orthorhombic Rb2K2Sr3CaAs4 (space group Fmm2)
functional: r2SCAN
lowest optical phonon at the zone centre (negative if imaginary): 30.30 cm⁻¹
mean electronic relative permittivity: 5.294
long-wavelength refractive index (mean over directions): 2.301

trigonal Mg2Hg2SSe3 (space group P3m1)
functional: vdW-DF-cx
lowest optical phonon at the zone centre (negative if imaginary): 11.89 cm⁻¹

monoclinic C2H12F6N6Ti (space group C2/m), under 4 GPa
functional: r2SCAN+D3(BJ)
lowest optical phonon at the zone centre (negative if imaginary): 24.08 cm⁻¹

Ti2Nb2SeS (space group Imma), +2.25% shear strain between [010] and [001]
functional: rVV10
lowest optical phonon at the zone centre (negative if imaginary): 66.85 cm⁻¹